r²SCAN+rVV10 predicts that ThSiH [Cmcm, #63] has a magnetic moment per formula unit of 0.00 μB.

GGA-PBEsol predicts that Ca2FeNbO6 [P4/mmm] (remark: another spin order may be lower) has a magnetic moment per formula unit of 2.50 μB.